First-principles data

Crystal; Space group; System; Theory; Remark; Result
WC-type ZrTe; -; +1.2% [0001] uniaxial strain; PBE; -; "avg. Fermi velocity vF 2.643 10⁵ m/s; strain energy 1.144 meV atom⁻¹; uniaxial stress σ (positive in tension) 1.398 GPa"
CoZnO₂; P3m1; -3% equibiaxial strain in (0001); PW91; not the ground state; "avg. Fermi velocity vF 1.123 10⁵ m/s; electron spin polarization in an energy window around EF -40.45 %; maximum site-projected spin moment 2.342 Bohr magnetons"
HgGa₂; Fm3̄m; -; PBE; doubtful; avg. Fermi velocity vF 11.33 10⁵ m/s
NiZn3; P4/mmm; on the lattice of NiCu3; PBEsol; doubtful; avg. Fermi velocity vF 6.702 10⁵ m/s